Simulation summary

Within r²SCAN+SOC, M'-YTaO4 (space group P2/c) is found to have a volume of the unit cell (12 atoms) of 147.1 Å³ and a volume per atom of 12.26 Å³.
Within HSE06, AlN is found to have a volume of the unit cell of 41.48 Å³ and a number of atoms in the cell of 4.
W5Si3 (space group I4/mcm) was studied in SevenNet-l3i5 (machine-learned potential), where its volume of the unit cell equals 467.6 Å³, its number of formula units Z equals 4 and its volume per atom equals 14.61 Å³.
Within r²SCAN+U, Li3V6O13 (space group Cm) is found to have a volume of the unit cell of 469.0 Å³ and a number of formula units Z of 2.